Calculated properties

According to r2SCAN+rVV10, lanthanum diselenide (space group P21/c) (at 300 kelvin) has a phonon frequency at 50% of cumulative κ_lat (grain size 100 nm) of 61 cm⁻¹ and a phonon frequency at 90% of cumulative κ_lat (grain size 100 nm) of 130 cm⁻¹.
According to r²SCAN, BaNd2MnS5 (space group I4/mcm) has a largest phonon frequency in the Brillouin zone of 406 cm⁻¹, a highest LO phonon frequency at Γ of 404 cm⁻¹, an average phonon frequency ⟨ω⟩ of 168 cm⁻¹, a Debye temperature from the first moment of the phonon density of states of 322 K, a largest gap in the vibrational density of states (VDOS) of 78 cm⁻¹ and a phonon zero-point energy EZP of 31.3 meV per atom.
According to r2SCAN with HSE06 band edges, a C dopant on a P site (C_P) in BaP10 (space group Cmc21) (4a (0, 0.45, 0.94), allowed μi giving the lowest defect ΔHf) has a ΔHf (EF = E_VBM + Eg/2) of 1.86 eV.
At the GGA-PBEsol level, elpasolite Cs2NaYBr6 (space group Fm-3m) ((001)-plane biaxial strain: +1.6%, cell clamped out of plane) shows an average nearest-neighbour interatomic distance of 3.020 Å, a shortest Cs–X distance (X in the first shell) of 4.000 Å and a maximum first-shell Cs–neighbour separation r_max of 4.031 Å.